Calculated properties

Formula, Symmetry, System, Theory, Remark, Result, lab value
LaGeS3, P21/c, at 300 K, DFT-r2SCAN, -, lattice thermal conductivity along the a axis within a single 100 nm grain 0.96 W/mK; b-axis lattice thermal conductivity of a single 100 nm grain 1.1 W/mK; κL ∥ c (within one 100 nm grain) 0.98 W/mK, -
In1 Sr2, I4/mmm, -, DFT-r2SCAN, "metallic, and in good metals electrons carry most of the heat", electronic heat conductivity λe at 300 K by the Wiedemann–Franz–Lorenz law 22 W/mK; Pugh's ductility index (B/G) 1.48; longitudinal sound velocity vL 3.13 km/s; transverse acoustic velocity 1.86 km/s; average acoustic velocity 2.06 km/s; T_Debye 178 K; κ_min 0.32 W/mK, -
gallium monoarsenide (GaAs), -, Sr atom occupying a Ga lattice site, r²SCAN with HSE06 band edges, -, unpaired-spin count for q = +1 0.00; unpaired-spin count for q = 0 1; unpaired-spin count for q = -1 0.00, -
Cd1 Cl8 Na2 U1, P2/m, -, r²SCAN+U, -, energy separation between the spin-up and spin-down valence band maxima 0.87 eV; opposite-spin conduction band edge above the CBM 0.93 eV, -
Ir1 K2 Na2 O4, P2₁/c, -, DFT-r2SCAN, -, ⟨q_Bader⟩(K) 0.82 e; ⟨q_Bader⟩(Na) 0.86 e; ⟨q_Bader⟩(Ir) 1.35 e; ⟨q_Bader⟩(O) -1.18 e, -
As1 Ga1 In2 P2, Immm, P = 10 GPa, PET-OMat-S (machine-learned potential), -, average volume per atom 18.5 Å^3/atom, -
Al8 Cd1 Mn3 Si1, Cm, large pair separation, r²SCAN+rVV10, "doubtful: the moment doesn't fit the electron count, so bands are partly filled on this k-mesh", total magnetization of the cell 10.58 Bohr magnetons; highest spin magnetic moment among all atomic sites 2.154 Bohr magnetons, -
Al3 Au4 Cu1, I4/mmm, -, DFT-r2SCAN, -, 3d-projected local density of states at the Fermi level per eV per copper atom 0.062; 5d-projected local density of states at the Fermi level per eV per gold atom 0.060; 3p-projected local density of states at the Fermi level per eV per aluminum atom 0.23, -
Ag5 La4 Rh2, P2/m, -, DFT-r2SCAN, -, hyperbolic spectral bandwidth Δ(ħω) 0.00 eV; mean interband ε″ (800–2500 nm) 40, -
As2Te3, Pnma, -, r²SCAN+D4, -, E_form 0.04 eV per atom, As2Te3 (C2/m): formation enthalpy -9 kcal/mol (298 K)
Hf2NbFe8Al, R3m, -, DFT-r2SCAN, -, D(EF) with spin-orbit interaction 0.52 per eV per atom; cohesive energy with SOC 5.09 eV per atom, -
VS, P-6m2, on the lattice of TiS, DFT-r2SCAN, -, "electronic density of states near the Fermi level (within about 0.2 eV) 0.913 states/eV per atom; average vF 2.975 10⁵ m/s; directionally averaged bare plasma frequency 4.087 eV; ħω_p,ab 3.658 eV; intraband plasma frequency ωp (E ∥ c) 4.832 eV; ⟨ρλ⟩ (orientational average) 9.972 10⁻¹⁶ Ω m²", -
tribarium silicate (Ba₃SiO₅), I4/mcm, conduction electrons, HSE06 with spin–orbit coupling, -, maximum power factor per unit relaxation time (PF/τ) at 300 K 17 ×10¹⁰ W/(m K² s); maximum power factor per unit relaxation time (PF/τ) at 600 K 31 ×10¹⁰ W/(m K² s); maximum power factor per unit relaxation time (PF/τ) at 900 K 39 ×10¹⁰ W/(m K² s), -
As1 Nb1 Si1, P4/nmm, -, DFT-r2SCAN, -, electron–phonon mass-enhancement parameter λ 0.16; partial λ of the lowest three phonon branches relative to λ_tot 26 %; superconducting Tc 0.00 K; superconducting critical temperature Tc (anisotropic calculation) 0.00 K; electronic specific heat coefficient γ including electron-phonon enhancement 1.2 mJ/(K² mol of formula units); N(EF) for both spins 0.15 per eV per atom, superconducting temperature 8.2 K (PbFCl type)
Cr1 N3 Sr3, P6₃/m, -, HSE06 with spin–orbit coupling, -, "Seebeck coefficient S (undoped, DOS scattering, 300 K) -8 μV/K; Seebeck coefficient S (undoped, DOS scattering, 600 K) -18 μV/K; Seebeck coefficient S (undoped, DOS scattering, 900 K) -20 μV/K", -
Ag1 Al4 Pd3 Y2, P4̄m2, -, DFT-r2SCAN, -, B0 109 GPa, -